DFT results

Crystal, Space group, Method, Largest ω_LO among the polar modes [cm-1]
ZnMo2O7, P21, DFT (r2SCAN), 996
LiGaSi2O6, C2/c, DFT (r2SCAN), 1194
I4 Tl2 Zn1, "P2_1, No. 4", r²SCAN and r²SCAN+rVV10, 190
Ca2WO5, C2, DFT (r2SCAN), 863
Co1 O8 Sr4 Ta1, "Cmmm, No. 65", r²SCAN+U, 761
Co1 O4 Te1, "P2_1/c, No. 14", r²SCAN+U and HSE06, 763
As1 Sb1 Sn1 Zn1, "R3m, No. 160", r²SCAN and r²SCAN+rVV10, 240
BaAl2Te2Se2, Cccm, r²SCAN and r²SCAN+rVV10, 381
Mg2 S3 Zn1, "Cc, No. 9", DFT (r2SCAN), 418
ordered Sr0.75Ca0.25SnO3, "Pm, No. 6", DFT (r2SCAN), 745
Ir1 Sb1 Te1, "P2_13, No. 198", DFT (r2SCAN), 219
B2 Ca1 Ge1 O6, "R-3, No. 148", DFT (r2SCAN), 1413
C1 N2 O2 Sm2, "P-3m1, No. 164", DFT (r2SCAN), 2214
Ag1 F4 O1 V1, "P2_1/c, No. 14", DFT (r2SCAN), 1010
Cr1 Mn2 O5, "P2/c, No. 13", r²SCAN+U and HSE06, 718
Bi4 Mn1 S7, "C2/m, No. 12", r²SCAN and PBEsol+U, 305
Ca2 Cr1 O6 Zr1, "P2_1/c, No. 14", r²SCAN+U and HSE06, 784
F3 Na2 O4 S1 V1, "P-1, No. 2", r²SCAN+U and HSE06, 1253
thortveitite-type Cd2V2O7, -, DFT (r2SCAN), 996
half-Heusler LiAlSi, -, DFT (r2SCAN), 419
α-(UO2)2(C2O4)(OH)2·2H2O, -, r²SCAN and r²SCAN+rVV10, 3561
Ca1 O7 Si2 Ti1, "C2, No. 5", DFT (r2SCAN), 1106
ordered BeSn0.5Si0.5As2, "I-4, No. 82", DFT (r2SCAN), 552
Mg2Ga2Se3S2, P-3m1, r²SCAN and r²SCAN+rVV10, 454